Calculated properties

Formula  Symmetry  Method  Remark  Zone-center transverse-optic mode frequency ωTO [cm-1]
TiN  -  r²SCAN+rVV10  -  531
rhombohedral RbClO₃  R3m, No. 160  r²SCAN+rVV10  the highest polar mode's  942